First-principles data

r²SCAN+rVV10 with HSE06 band edges run on C10H12La2O16 (P21/c), H vacancy, site 4e at 0.3 0.72 0.01 finished: charge-state transition level (0/+1) referenced to the VBM = 1.49 eV, charge-state transition level (0/+1) under the CBM = 4.05 eV, charge-state transition level (-1/0) referenced to the VBM = 3.70 eV, charge-state transition level (-1/0) under the CBM = 1.84 eV
r²SCAN with HSE06 band edges run on strontium gallate (SrGa2O4) (P21/c), Mn replacing Ga, site 4e at 0.22 0.56 0.37 (remark: further charges may be stable) finished: number of unpaired electrons in the +2 charge state = 2, number of unpaired electrons in the +1 charge state = 3, number of unpaired electrons in the 0 charge state = 4, number of unpaired electrons in the -1 charge state = 5
r²SCAN+rVV10 run on C6H14N2O2Si (P-1) finished: me* (9° from [10−1]) = 1.7 m0, me* (12° from [1−10]) = 2.1 m0, me* (16° from [111]) = 4.2 m0
DFT-HSE06 run on bismuth scandium selenide (BiScSe3) (P21/m), (10-2) surface, outermost layer Se, subsurface Se and Sc, from the bulk band edges finished: surface ionization energy = 5.5 eV
DFT-r2SCAN run on Mo2Pd6Ag (P-6m2) finished: mean Bader atomic volume of molybdenum = 13.8 Å3, mean Bader atomic volume of palladium = 15.9 Å3, mean Bader atomic volume of silver = 15.4 Å3
DFT-r2SCAN run on Zn3N2 (P-3m1) (remark: without LO-TO splitting) finished: highest optical phonon frequency at Γ = 414 1/cm
r²SCAN with spin–orbit coupling run on Zr-Nb-Fe compound ZrNb3Fe8 (R3m) finished: total spin magnetisation (μ₀M_spin) = 1.16 T
DFT-r2SCAN run on CuPt-ordered AlGaAs2 finished: lattice thermal conductivity along the most conductive direction at 300 K (r2SCAN) = 46.22 W/mK
SevenNet-l3i5+D3(BJ) (machine-learned potential) run on Ge2SSe3 (Cm), -3.6% biaxial strain in the (001) plane, other dimensions held (remark: doubtful: it relaxed to a cell whose proportions differ from the given one's by over 8%) finished: lowest zone-center optical phonon frequency (negative if imaginary) = 49.83 1/cm
HSE06 with spin–orbit coupling run on lanthanum silver oxide (LaAgO2) (P63/mmc), n-type conduction finished: peak relaxation-time-normalized power factor at 300 K = 16 ×10¹⁰ W/(m K² s), peak relaxation-time-normalized power factor at 600 K = 37 ×10¹⁰ W/(m K² s), peak relaxation-time-normalized power factor at 900 K = 54 ×10¹⁰ W/(m K² s)
DFT-r2SCAN run on hafnium cobalt ruthenium boride (HfCoRu2B) (P4/mmm) finished: Drude plasma frequency = 3.04 eV, √⟨v_F²⟩ = 3.26 ×10⁵ m/s, λ × ρ0 = 19.6 ×10⁻¹⁶ Ω m², lowest free-carrier plasma energy = 3.03 eV, largest intraband plasma frequency = 3.05 eV, ρλ product along the best axis = 19.0 ×10⁻¹⁶ Ω m²
DFT-HSE06 run on defect chalcopyrite ZnGa2S4 (I-4), temperature: 300 finished: c-axis κl at T = 300 K obtained by solving the BTE at the HSE06 level = 18.94 W/mK